{"compound": "Na2SrCd2", "space_group": "I4/mmm", "method": "r²SCAN", "energy above the convex hull [meV/atom]": 93, "cohesive energy Ec [eV/atom]": 1.35, "total DOS at the Fermi energy [per eV per atom]": 0.60, "γ_bare [mJ/(mol K²)]": 7.10, "ρ [g/cm³]": 3.74}
{"compound": "Ca2ZrRuO6", "space_group": "P21/c", "method": "r²SCAN", "energy above the convex hull [meV/atom]": 21, "cohesive energy Ec [eV/atom]": 6.13, "total DOS at the Fermi energy [per eV per atom]": 0.10, "γ_bare [mJ/(mol K²)]": 2.4, "ρ [g/cm³]": 5.04}
{"compound": "Rb2PtAs", "space_group": "Cmcm", "method": "r2SCAN+rVV10", "energy above the convex hull [meV/atom]": 0.0, "cohesive energy Ec [eV/atom]": 3.22, "total DOS at the Fermi energy [per eV per atom]": 0.27, "γ_bare [mJ/(mol K²)]": 2.52, "ρ [g/cm³]": 6.25, "SOC-corrected formation energy [eV/atom]": -0.494}
{"compound": "Hf4BCS2", "space_group": "P2/m", "method": "r²SCAN", "energy above the convex hull [meV/atom]": 58, "cohesive energy Ec [eV/atom]": 7.00, "total DOS at the Fermi energy [per eV per atom]": 0.28, "γ_bare [mJ/(mol K²)]": 5.36, "ρ [g/cm³]": 10.76, "SOC-corrected formation energy [eV/atom]": -1.352}
{"compound": "Pd4CuAs2", "space_group": "P4/mmm", "method": "r²SCAN", "energy above the convex hull [meV/atom]": 92, "cohesive energy Ec [eV/atom]": 3.95, "total DOS at the Fermi energy [per eV per atom]": 0.77, "γ_bare [mJ/(mol K²)]": 12.67, "ρ [g/cm³]": 9.79}
{"compound": "Pd5Ag2Sb", "space_group": "I4/mmm", "method": "r²SCAN", "energy above the convex hull [meV/atom]": 5, "cohesive energy Ec [eV/atom]": 3.85, "total DOS at the Fermi energy [per eV per atom]": 0.42, "γ_bare [mJ/(mol K²)]": 8.00, "ρ [g/cm³]": 11.21, "SOC-corrected formation energy [eV/atom]": -0.245}
{"compound": "VMnFe2", "space_group": "F-43m", "method": "r²SCAN", "energy above the convex hull [meV/atom]": 63, "cohesive energy Ec [eV/atom]": 4.37, "total DOS at the Fermi energy [per eV per atom]": 0.64, "γ_bare [mJ/(mol K²)]": 6.04, "ρ [g/cm³]": 7.34}
{"compound": "Ca2AgZn4Ge3", "space_group": "P-4m2", "method": "r²SCAN", "energy above the convex hull [meV/atom]": 24, "cohesive energy Ec [eV/atom]": 2.83, "total DOS at the Fermi energy [per eV per atom]": 0.25, "γ_bare [mJ/(mol K²)]": 5.9, "ρ [g/cm³]": 5.83}
{"compound": "Zr5AlPb3", "space_group": "P63/mcm", "method": "r²SCAN", "energy above the convex hull [meV/atom]": 0.0, "cohesive energy Ec [eV/atom]": 4.95, "total DOS at the Fermi energy [per eV per atom]": 0.63, "γ_bare [mJ/(mol K²)]": 13.41, "ρ [g/cm³]": 9.15, "SOC-corrected formation energy [eV/atom]": -0.462}
{"compound": "Ag3BiTe4", "space_group": "C2/m", "method": "r2SCAN+rVV10", "energy above the convex hull [meV/atom]": 42, "cohesive energy Ec [eV/atom]": 2.85, "total DOS at the Fermi energy [per eV per atom]": 0.38, "γ_bare [mJ/(mol K²)]": 7.12, "ρ [g/cm³]": 7.96, "SOC-corrected formation energy [eV/atom]": -0.065}
{"compound": "Sr2Zn3Ga", "space_group": "Cm", "method": "r²SCAN", "energy above the convex hull [meV/atom]": 0.0, "cohesive energy Ec [eV/atom]": 2.14, "total DOS at the Fermi energy [per eV per atom]": 0.44, "γ_bare [mJ/(mol K²)]": 6.18, "ρ [g/cm³]": 5.17}
{"compound": "Y8CTe3Se3", "space_group": "R-3m", "method": "r2SCAN+rVV10", "energy above the convex hull [meV/atom]": 78, "cohesive energy Ec [eV/atom]": 5.38, "total DOS at the Fermi energy [per eV per atom]": 0.51, "γ_bare [mJ/(mol K²)]": 17.8, "ρ [g/cm³]": 5.52, "SOC-corrected formation energy [eV/atom]": -1.509}